crystal  symmetry  theory  remark  magnetic moment per formula unit [μB]
Al3C3Lu  P63/mmc  r²SCAN  -  0.00
ClGeI  P3m1  r2SCAN+rVV10  -  0.00
Cs2F4O3W  P-1  r2SCAN+rVV10  -  0.00
MoO6Sb2  Fmm2  r2SCANh  -  0.00
Cd5Sn3Ge2N10  I-4  r²SCAN  -  0.00
Mn3NiO7Si  P63  r²SCAN  another spin order may be lower  15.0
InO2Y  R3m  r²SCAN  -  0.00
BaSi4O9  P-6c2  r²SCAN  -  0.00